formula & symmetry & method & result \\
\hline
Tl$_2$Ag$_2$SnTe$_4$ & No. 13 & DFT (r2SCAN) & conventional cell volume (Z = 2) 577.6 Å³; volume per atom 32.09 Å³ \\
Na$_2$TeO$_4$ (sodium tellurate) & No. 121 & PET-OMat-S (machine-learned potential) & conventional cell volume (14 atoms) 279.7 Å³ \\
LaNi$_4$Al$_8$ & No. 139 & DFT (r2SCAN) & conventional cell volume (26 atoms) 381.4 Å³; volume per atom 14.67 Å³ \\
vacancy-ordered double perovskite Cs2SnBr6 & Fm-3m & rev-vdW-DF2 & conventional cell volume (36 atoms) 1267 Å³ \\
geikielite (magnesium titanate) & No. 148 & rVV10 & conventional cell volume (hexagonal axes) 316.8 Å³; number of atoms in the cell 30 \\
Sr$_2$ZrSnO$_6$ & No. 38 & rigid-ion Morse (force field) & conventional cell volume (Z = 2) 279.1 Å³ \\
SrCN2 & Pnnm & r2SCAN+rVV10 & conventional cell volume 128.4 Å³; number of atoms in the cell 8; volume per atom 16.05 Å³ \\
Zr$_2$CuSb$_3$ & No. 115 & SCAN & conventional cell volume 130.4 Å³; number of atoms in the cell 6 \\
Y$_2$VIr$_3$ & No. 166 & DFT (PBEsol) & conventional cell volume (hexagonal axes, 18 atoms) 312.5 Å³ \\
HfAgCuIn & F-43m & DFT (PBEsol) & conventional cell volume (Z = 4) 275.9 Å³ \\
Al$_2$Te$_2$ClBr & No. 8 & r2SCAN+D3(BJ) & conventional cell volume 385.9 Å³; number of formula units Z 2 \\
YScIn$_2$N$_4$ & No. 25 & DFT (r2SCAN) & conventional cell volume (Z = 1) 103.0 Å³ \\
Na$_2$Se$_2$ (sodium diselenide) & No. 194 & r2SCAN+rVV10 & conventional cell volume (8 atoms) 196.6 Å³ \\
K$_2$HgTe & No. 123 & DFT (r2SCAN) & conventional cell volume 428.9 Å³; number of formula units Z 3 \\
TeAsBr & P3m1 & PET-OMat-S+D3(BJ) (machine-learned potential) & conventional cell volume (3 atoms) 85.16 Å³; volume per atom 28.39 Å³ \\
Pb$_6$Sb$_2$AsI$_3$ & No. 12 & r2SCAN+rVV10 & conventional cell volume 830.2 Å³; number of formula units Z 2 \\